trigonal Pd2LaSrSb2 (space group P-3m1) / r2SCAN+rVV10 / electron occupation of the 5d subshell per lanthanum atom: 2.0 / barycentre of the filled part of the La 5d band referenced to the Fermi energy: -2.27 eV / electron occupation of the 4f subshell per lanthanum atom: 0.2 / barycentre of the filled part of the La 4f band referenced to the Fermi energy: -1.46 eV / electron occupation of the 4d subshell per palladium atom: 9.4 / barycentre of the filled part of the Pd 4d band referenced to the Fermi energy: -2.75 eV
BaPd6As4 (space group P-6m2) / r2SCAN / electron occupation of the 4p subshell per arsenic atom: 3.6 / barycentre of the filled part of the As 4p band referenced to the Fermi energy: -4.05 eV
SbTe (space group Imm2) / r2SCAN+rVV10 / electron occupation of the 5p subshell per tellurium atom: 4.2 / barycentre of the filled part of the Te 5p band referenced to the Fermi energy: -2.67 eV
triclinic Co2Fe3VP6O24 (space group P1) / r2SCAN+U / electron occupation of the 3d subshell per cobalt atom: 7.1 / occupied Co 3d band center relative to the valence band maximum: -2.53 eV / electron occupation of the 3d subshell per iron atom: 5.6 / occupied Fe 3d band center relative to the valence band maximum: -5.76 eV / electron occupation of the 3d subshell per vanadium atom: 2.8 / occupied V 3d band center relative to the valence band maximum: -4.64 eV
orthorhombic C6H4CuNO2 (space group Fdd2) / r2SCAN+rVV10 / electron occupation of the 2p subshell per nitrogen atom: 3.2 / occupied N 2p band center relative to the valence band maximum: -6.26 eV / electron occupation of the 1s subshell per hydrogen atom: 0.6 / occupied H 1s band center relative to the valence band maximum: -7.25 eV / electron occupation of the 3d subshell per copper atom: 9.6 / occupied Cu 3d band center relative to the valence band maximum: -1.52 eV
Ti2Pd8P (space group Immm) / r2SCAN / electron occupation of the 3d subshell per titanium atom: 2.6 / barycentre of the filled part of the Ti 3d band referenced to the Fermi energy: -2.60 eV / electron occupation of the 4d subshell per palladium atom: 9.2 / barycentre of the filled part of the Pd 4d band referenced to the Fermi energy: -3.52 eV / electron occupation of the 3p subshell per phosphorus atom: 3.5 / barycentre of the filled part of the P 3p band referenced to the Fermi energy: -5.43 eV
orthorhombic Al2Pt5Ge (space group Pbam) / r2SCAN / electron occupation of the 5d subshell per platinum atom: 9.0 / barycentre of the filled part of the Pt 5d band referenced to the Fermi energy: -4.17 eV / electron occupation of the 3p subshell per aluminum atom: 2.1 / barycentre of the filled part of the Al 3p band referenced to the Fermi energy: -5.28 eV / electron occupation of the 4s subshell per germanium atom: 1.3 / barycentre of the filled part of the Ge 4s band referenced to the Fermi energy: -10.53 eV
orthorhombic HgAgNaCl4 (space group Imma) / r2SCAN+rVV10 / electron occupation of the 4d subshell per silver atom: 9.9 / occupied Ag 4d band center relative to the valence band maximum: -1.86 eV / electron occupation of the 5d subshell per mercury atom: 10 / occupied Hg 5d band center relative to the valence band maximum: -6.11 eV / electron occupation of the 3p subshell per chlorine atom: 5.6 / occupied Cl 3p band center relative to the valence band maximum: -2.62 eV
monoclinic CdCaCl4 (space group P2/m) / r2SCAN+rVV10 / electron occupation of the 4d subshell per cadmium atom: 10 / occupied Cd 4d band center relative to the valence band maximum: -6.30 eV / electron occupation of the 3p subshell per chlorine atom: 5.7 / occupied Cl 3p band center relative to the valence band maximum: -1.20 eV
Pr21Fe8C12Bi7 (space group Fm-3m) / r2SCAN / electron occupation of the 5d subshell per praseodymium atom: 2.1 / barycentre of the filled part of the Pr 5d band referenced to the Fermi energy: -2.17 eV / electron occupation of the 3d subshell per iron atom: 6.6 / barycentre of the filled part of the Fe 3d band referenced to the Fermi energy: -2.74 eV / electron occupation of the 2p subshell per carbon atom: 3.2 / barycentre of the filled part of the C 2p band referenced to the Fermi energy: -3.10 eV
tetragonal CuAg2GeS4 (space group I-4) / r2SCAN / electron occupation of the 4p subshell per germanium atom: 2.2 / electron occupation of the 3p subshell per sulfur atom: 4.7 / barycentre of the filled part of the S 3p band referenced to the Fermi energy: -3.34 eV
monoclinic V2CsO5 (space group P2_1/c) / r2SCAN+U / electron occupation of the 5p subshell per cesium atom: 6.0 / occupied Cs 5p band center relative to the valence band maximum: -7.52 eV / electron occupation of the 3d subshell per vanadium atom: 3.0 / occupied V 3d band center relative to the valence band maximum: -4.10 eV / electron occupation of the 2p subshell per oxygen atom: 4.8 / occupied O 2p band center relative to the valence band maximum: -3.71 eV